Calculated properties

dilithium oxide (Li₂O) [Fm-3m], at a temperature of 300 K by r2SCAN -> percentage ratio of third-order to harmonic forces under classical thermal sampling 18, percentage share of four-phonon interactions in the scattering of heat-conducting phonons 11, wave-like tunneling share of κL in percent 3
cobalt manganese scandium oxide CoMnSc₂O₆ [P2₁/c] by r2SCAN+U -> second-order elastic constant C46 -0.3 GPa
alpha-AgSbS2 [C2/c], interstitial Ag by r2SCAN with HSE06 band edges -> photoluminescence linewidth at 300 K for recombination of a valence-band hole with the defect in charge state -1 0.32 eV
lanthanum palladium aluminum germanide LaPdAlGe₂ [I-4m2] by r2SCAN -> interband imaginary permittivity ε″ at 3 eV 16, interband imaginary permittivity ε″ at 5 eV 10
MgSnAsP [I212121], Al on Mg's site by HSE06 -> E(0/1+) - E_VBM 1.70 eV, E_CBM - E(0/1+) 0.02 eV
Mn3Co [P4/mmm] by r2SCAN + SOC -> μ₀M_spin 1.11 T
scandium aluminum silicide Sc₃AlSi₂ [Immm] by r2SCAN -> rigidity modulus 68.4 GPa, modulus of elasticity in tension 166 GPa, Poisson's ratio 0.21, mass per unit volume 3.22 g/cc, B 96.8 GPa, A^U 0.55
LiVO(PO4)·2H2O [Cmce] by r2SCAN+U shifted to the HSE06 gap -> absorption threshold for vertical transitions at α = 1 μm⁻¹ 4.21 eV, computed offset of the absorption onset above the band gap 0.30 eV, absorption threshold for vertical transitions at α = 10 μm⁻¹ 6.87 eV, direct-transition absorption coefficient α(589 nm) 0.00 per μm, ideal solar cell efficiency for a 0.5 μm thick absorber with direct absorption only 0.0 %
hafnium tin carbide (Hf₂SnC) [R3m] by r2SCAN+SOC -> mean density of states in a window of roughly ±0.2 eV centred on EF 0.329 states/eV per atom, average Fermi velocity 6.717 10⁵ m/s
HSO3F [P212121] by r2SCAN+rVV10 -> second-order elastic constant C11 25.1 GPa, second-order elastic constant C12 5.8 GPa, second-order elastic constant C13 4.5 GPa, second-order elastic constant C22 17.4 GPa, second-order elastic constant C23 9.3 GPa, second-order elastic constant C33 59.9 GPa
Rb2AsBr5 [I4mm] by r2SCAN+rVV10 -> energy above the ground-state hull 31 meV/atom, cohesive energy per atom 2.77 eV atom⁻¹, mass per unit volume 3.81 g/cc
mercury arsenide HgAs₂ [P-3m1], (10-11) surface, 8.4 Å thick layer by LDA -> computed electronic band gap 0.0 eV
niobium nitride Nb₃N₂ [R-3c] by Boltzmann equation in the hybrid HSE06 (remark: without scattering by electrons; metallic, and in good metals electrons carry most of the heat; the lattice part leaves out scattering by electrons, so may be too high) -> r²SCAN Wiedemann-Franz electronic thermal conductivity κel at 300 K 16.00 W/(m·K), ratio of maximum to minimum directional lattice thermal conductivity at 300 K from the Boltzmann transport equation with HSE06 1.03, lowest directional lattice thermal conductivity at 300 K from the Boltzmann transport equation with HSE06 65.01 W/(m·K), HSE06 lattice thermal conductivity κ_lat at 300 K, averaged over x, y and z 66.2 W/(m·K)
CaCo(AsO4)(OH) [P212121] by r2SCAN+U -> me* along a 0.49 mₑ, conduction-band effective mass along c 0.51 mₑ, me* along b 0.56 mₑ
LiNbPt₂ intermetallic [P4/mmm] by PBEsol -> average volume per atom 14 Å³/atom
InGa5P6 [Pmm2], neutral P-on-Ga antisite (site 3 of 3), 24-atom cell, from the pure elements by r2SCAN+D3(BJ) -> formation energy E_f 3.1 eV
Ag2S [Cmcm] by r2SCAN + SOC -> Seebeck tensor component Saa at 900 K without doping -593 μV/K, undoped b-axis Seebeck coefficient at 900 K 188 μV/K, thermopower S (undoped, c direction, 900 K) -648 μV/K
KSr2MnBr8 [P2/m] by r2SCAN+U+rVV10 -> me* (DOS) 7.9 mₑ, effective conduction band density of states (300 K) 5.6e+20 cm^-3, spacing of the two lowest conduction bands in the spin channel of the CBM 2.83 eV, effective mass of a hole (m*h) 8.3 mₑ, m*_DOS,h 8.2 mₑ, hole effective density of states (Nv) at 300 K 5.9e+20 cm^-3
barium hexafluoroiridate(IV) (BaIrF₆) [R-3], (10-10) surface, outermost layer F, subsurface a half-occupied layer of F and F, from the bulk band edges by r2SCAN -> surface electron affinity χ 6.2 eV
Ni6Ga4AlTl [I4/mmm] by HSE06 -> wavenumber of the lowest-lying optical phonon at the Brillouin zone centre (negative if imaginary) 63.45 cm^-1
Hg1 I2 Te2 Zn2(001) surface [P-4m2] by r2SCAN+rVV10 -> surface energy per unit area 0.1 J/m^2
barium samarium iron oxide Ba₂Sm₂Fe₄O₁₁ [Cmmm] by r2SCAN+U (remark: 4f levels left out) -> energy above the ground-state hull 19 meV/atom, mass per unit volume 6.74 g/cc, total magnetic moment without the 4f contribution 0.00 μB per formula unit
yttrium zirconium nitride YZr₄N₄ [I4/m] by r2SCAN -> resistivity × MFP, worst axis 19.0 ×10⁻¹⁶ Ω m²
C₄H₁₇N₂O₁₂P₃Zn₂ [Pc] by r2SCAN+rVV10 -> formation enthalpy -1.1 eV atom⁻¹